Computed values

Formula & Symmetry & Case & Functional & Change in total magnetization of the cell upon insertion of one N atom [μ_B] \\
\hline
Ti$_3$AlC$_4$ & No. 221 & N at an interstitial site (N$_{i}$) & DFT (r2SCAN) & 0.00 \\